Simulation summary

Compound & Symmetry & Theory & Result \\
\hline
P$_{2}$SeS$_{4}$ & C2/c & DFT (r2SCAN) & density 2.36 g/cm³; energy above competing phases 25 meV/atom; cohesive energy 3.19 eV/atom \\
PdZrSrBaO$_{6}$ & F$\bar{4}$3m & DFT (r2SCAN) & density 6.433 g/cm³; mean distance to the nearest neighbour 2.176 Å; lattice constant a 8.120 Å; mean distance from Ba to its 12 nearest neighbours 2.871 Å; mean distance from Sr to its 12 nearest neighbours 2.871 Å \\